Calculated properties

[PET-OMat-S (machine-learned potential)] FeMg3S8 [R-3]: cell volume V (hexagonal axes, Z = 3) = 626.3 Å³
[N12] La2PdCuAl4 [Amm2]: cell volume V = 327.5 Å³, number of formula units Z = 2, volume per atom = 20.47 Å³
[DFT-HSE06] KNaIn2Te4 [I-4]: cell volume V = 645.3 Å³, number of formula units Z = 2, volume per atom = 40.33 Å³
[DFT-r2SCAN] Cs2NaInClF5 [I4mm]: cell volume V = 396.9 Å³, number of formula units Z = 2
[DFT-r2SCAN] Ca3ZrO5 [P-1]: cell volume V (Z = 2) = 259.0 Å³
[r²SCAN+rVV10] Na2SiP2 [Ibam]: cell volume V (20 atoms) = 428.8 Å³
[DFT-r2SCAN] La2Pd6Ge [C2/m]: cell volume V = 342.4 Å³, number of atoms in the cell = 18
[PET-OMAD-S (machine-learned potential)] AgNbO3 [R-3]: cell volume V (hexagonal axes) = 396.1 Å³, number of atoms in the cell = 30, volume per atom = 13.20 Å³
[DFT-PBEsol] NaLaTe2 [R-3m]: cell volume V (hexagonal axes) = 401.8 Å³, number of formula units Z = 3, volume per atom = 33.49 Å³
[vdW-DF-cx] CuAu-I-type MnPt: cell volume V (Z = 1) = 28.22 Å³
[DFT-r2SCAN] Co17Al15 [P4/mmm]: cell volume V = 363.8 Å³, number of atoms in the cell = 32, volume per atom = 11.37 Å³
[DFT-HSE06] WSi3O8 [Immm]: cell volume V (Z = 2) = 207.3 Å³
[DFT-PBEsol] LaPt5 [P6/mmm]: cell volume V (6 atoms) = 109.8 Å³
[DFT-r2SCAN] CePtGe [Pmmn]: cell volume V (24 atoms) = 500.9 Å³
[PET-OMat-S (machine-learned potential)] SrAsFeSnO6 [R3]: cell volume V (hexagonal axes) = 403.8 Å³, number of formula units Z = 3
[DFT-PBEsol] Mg5S3SeTe [Imm2]: cell volume V = 503.2 Å³, number of formula units Z = 2